First-principles data

hexagonal close-packed sodium | PBE | conventional cell volume: 74.22 Å³ | number of atoms in the cell: 2
LiCoO2 (Pmma) | r2SCAN | conventional cell volume (16 atoms): 127.2 Å³
SbCr2AlO6 (R3) | HSE06 | conventional cell volume (hexagonal axes): 313.8 Å³ | number of formula units Z: 3 | volume per atom: 10.46 Å³
orthorhombic Ba3P3O10Cl (Pca2_1) | r2SCAN+rVV10 | conventional cell volume (68 atoms): 1112 Å³ | volume per atom: 16.36 Å³
trigonal Sc2Au4Cd3 (P-3m1) | PBEsol | conventional cell volume (9 atoms): 167.7 Å³
tetragonal Pt2Ni2CuRu3 (I4mm) | r2SCAN | conventional cell volume (Z = 2): 208.6 Å³
Na3Hg (Fm-3m) | PBEsol | conventional cell volume: 436.5 Å³ | number of atoms in the cell: 16
Na2Co3S6 (P-31m) | PBE | conventional cell volume (Z = 1): 194.5 Å³
tetragonal LaBiScAlO6 (I-4) | SevenNet-l3i5 (machine-learned potential) | conventional cell volume (Z = 2): 243.8 Å³
ZrVW (P4/nmm) | PBEsol | conventional cell volume (Z = 2): 100.1 Å³
permingeatite (Cu3SbSe4) | vdW-DF3-opt2 | conventional cell volume (Z = 2): 366.2 Å³ | volume per atom: 22.89 Å³
BaCaS2 (R-3m) | SevenNet-l3i5 (machine-learned potential) | conventional cell volume (hexagonal axes, 12 atoms): 339.1 Å³
triclinic C16H11BrO (P1) | rVV10 | conventional cell volume: 295.7 Å³ | number of formula units Z: 1
tetragonal Au2Cu2InSn (I4mm) | PBEsol | conventional cell volume: 211.1 Å³ | number of formula units Z: 2
CdHgZnTe3 (P3m1) | Stillinger-Weber (force field) | conventional cell volume: 191.2 Å³ | number of formula units Z: 1
rhombohedral Ce2CdSnO6 (R3) | PBE | conventional cell volume (hexagonal axes): 479.2 Å³ | number of atoms in the cell: 30